{"formula": "Rb2TeS", "sg": "Pnma", "xc": "r2SCAN+rVV10", "DOS effective mass m_d* of the conduction band [m₀]": 2.3, "conduction-band effective DOS at room temperature [per cm³]": 9e+19, "spacing of the two lowest CBs [eV]": 0.01, "hole eff. mass [m₀]": 1.8, "m_dh* [m₀]": 2.4, "valence band effective density of states N_v at room temperature [per cm³]": 9.1e+19}